{"compound": "lithium hexathiohypodiphosphate (Li4P2S6)", "space_group": "P-3m1", "method": "DFT-r2SCAN", "E_hull [meV per atom]": 0.0, "atomization energy per atom [eV atom⁻¹]": 3.59, "volumetric mass density [g/cm^3]": 2.21}